Q: What does Boltzmann equation in r2SCAN give for In2Ge2O7 (indium digermanate) in Fd-3m, #227 (temperature: 300)?
A: The average κL at 300 K (BTE, r2SCAN) is 2.60 W/m-K, the smallest principal value of the lattice thermal conductivity tensor at 300 K calculated with the r²SCAN functional is 2.60 W/m-K, the κL,max/κL,min at 300 K (r2SCAN, BTE) is 1.00, the average frequency-normalised phonon linewidth at 300 K (Boltzmann transport, r2SCAN) is 5.48 % and the off-diagonal fraction κOD/κL at 300 K (BTE, r2SCAN) is 34.93 %.

Task: estimate the Boltzmann equation in r2SCAN result for O3 Rh1 Sc1 in R3c, #161 (temperature: 300, grain: 20).
Answer: average κL at 300 K (BTE, r2SCAN) 25.15 W/m-K, r2SCAN BTE phonon thermal conductivity κph in the direction of poorest heat conduction at 300 K 22.92 W/m-K, κL,max/κL,min at 300 K (r2SCAN, BTE) 1.29, average frequency-normalised phonon linewidth at 300 K (Boltzmann transport, r2SCAN) 0.86 %, off-diagonal fraction κOD/κL at 300 K (BTE, r2SCAN) 1.05 % and direction-averaged κL (r2SCAN, 300 K, 20 nm grains) 7.7 W/m-K

Task: estimate the Boltzmann equation in r2SCAN result for half-Heusler hafnium nickel stannide (temperature: 300).
Answer: average κL at 300 K (BTE, r2SCAN) 19.07 W/m-K, r2SCAN BTE phonon thermal conductivity κph in the direction of poorest heat conduction at 300 K 19.07 W/m-K, κL,max/κL,min at 300 K (r2SCAN, BTE) 1.00, average frequency-normalised phonon linewidth at 300 K (Boltzmann transport, r2SCAN) 0.53 % and off-diagonal fraction κOD/κL at 300 K (BTE, r2SCAN) 0.41 %
In the lab, HfNiSn (F-43m) shows a thermal conductivity of 7 W/(m K) (MgAgAs type, 298 K, approximate value).